Calculated properties

Task: estimate the r2SCAN with HSE06 band edges result for S at the N position in Sr₂TaN₃ (C2/c, no. 15) (Wyck. 8f, x/a = 0.17, y/b = 0.34, z/c = 0.37).
Answer: ε(+1/0) − Ev 2.50 eV, Ec − ε(+1/0) 1.02 eV, ε(0/−1) − Ev 2.95 eV, Ec − ε(0/−1) 0.56 eV and ε(−1/−2) − Ev 3.30 eV